Calculated properties

## RbMgTiBr6 (space group C2/c)
r2SCAN+U+rVV10 results
valence band edge splitting ΔE_v between spin channels: 1.14 eV
spin splitting between the conduction band edges: 0.67 eV

## BaAs2P (space group C2/m), for T = 300 K
r2SCAN+rVV10 results
phonon thermal conductivity along the a axis: 2.3 W/(m K)
LTC along the b-axis: 2.2 W/(m K)
lattice thermal conductivity along the c axis: 2.7 W/(m K)

## MoO3 (space group Pc), positive charge carriers (holes)
r2SCAN with spin–orbit coupling results
Seebeck coefficient (1e+18 cm⁻³ doping, 300 K): 698 μV K⁻¹
Seebeck coefficient (1e+19 cm⁻³ doping, 300 K): 500 μV K⁻¹
Seebeck coefficient (1e+20 cm⁻³ doping, 300 K): 307 μV K⁻¹
Seebeck coefficient (1e+21 cm⁻³ doping, 300 K): 156 μV K⁻¹

## Rb2GaNp3O12 (space group R-3m)
r2SCAN results
formation energy per atom: -2.65 eV/atom